Crystal	Symmetry	Functional	Se–Se nearest-neighbor distance [Å]	Shortest Sn–Se bond length [Å]	Shortest Mg–Se bond length [Å]
MgSn2Se4	C2/m	r²SCAN+rVV10	2.41	2.65	2.75